Calculated properties

## ordered ScTe<sub>0.5</sub>S<sub>0.5</sub> (R3m)
RPA@r2SCAN results
formation energy: -1.7 eV/atom

## AlSi<sub>8</sub>As (R3m)
r2SCAN results
density: 2.61 g/cm³
energy above competing phases: 46 meV/atom
cohesive energy: 4.46 eV/atom

## C8H18N2Se4 (C2/m)
HSE06+D3 results
calculated band gap: 2.3 eV

## SrHgRe<sub>2</sub>O<sub>8</sub> (C2/m)
r2SCAN+rVV10 results
field gradient Vzz (Sr): 3.55 ×10²¹ V/m²
field gradient's asymmetry (Sr): 0.02
quadrupole coupling size (Sr): 26.2 MHz
highest NQR line (Sr): 4.36 MHz